DFT results

Q: What does PBEsol+DMFT give for tetragonal In2NiSc3 (P4/mmm)?
A: The electronic specific heat coefficient is 11.868 mJ/(mol K²).

Q: What does PBEsol+DMFT give for tetragonal Mn2HfAsP (P4/mmm)?
A: The electronic specific heat coefficient is 12.470 mJ/(mol K²).

Task: estimate the PBEsol+DMFT result for the (101) surface of Ta4FeRh (P4/mcc) (3.9 Å film).
Answer: electronic specific heat coefficient 13.014 mJ/(mol K²)

Task: estimate the PBEsol+DMFT result for tetragonal AlTiSc2N (P4/mmm).
Answer: electronic specific heat coefficient 8.990 mJ/(mol K²)

Q: What does PBEsol+DMFT give for CsCl-type iron monoaluminide (FeAl) (uniaxial strain ε = -1% along [110])?
A: The electronic specific heat coefficient is 11.322 mJ/(mol K²).

Task: estimate the PBEsol+DMFT result for tetragonal Pt2MoW (P4/mmm).
Answer: electronic specific heat coefficient 8.376 mJ/(mol K²)

Q: What does PBEsol+DMFT give for the (010) monoclinic CrTi2HfC4 surface (C2/m) (film thickness 6.1 Å)?
A: The electronic specific heat coefficient is 6.040 mJ/(mol K²).

Q: What does PBEsol+DMFT give for monoclinic V2WS5Te (Cm)?
A: The electronic specific heat coefficient is 32.328 mJ/(mol K²).

Task: estimate the PBEsol+DMFT result for orthorhombic Au3Ti2 (Cmcm).
Answer: electronic specific heat coefficient 41.080 mJ/(mol K²)

Q: What does PBEsol+DMFT give for orthorhombic MoTiNb2 (Cmm2)?
A: The electronic specific heat coefficient is 14.936 mJ/(mol K²).

Task: estimate the PBEsol+DMFT result for the (100) surface of BaIrRhP2 (I-4m2) (3.9 Å film).
Answer: electronic specific heat coefficient 18.425 mJ/(mol K²)

Q: What does PBEsol+DMFT give for trigonal TiHfBS (P-3m1)?
A: The electronic specific heat coefficient is 4.908 mJ/(mol K²).

Task: estimate the PBEsol+DMFT result for monoclinic Co6Mn (C2/m).
Answer: electronic specific heat coefficient 63.224 mJ/(mol K²)

Q: What does PBEsol+DMFT give for monoclinic SnAg4Ni (C2/m)?
A: The electronic specific heat coefficient is 7.128 mJ/(mol K²).

Q: What does PBEsol+DMFT give for rhombohedral Zn3CoMg2 (R-3m)?
A: The electronic specific heat coefficient is 10.020 mJ/(mol K²).

Q: What does PBEsol+DMFT give for tetragonal Pt2PdV (P4/mmm)?
A: The electronic specific heat coefficient is 42.12 mJ/(mol K²).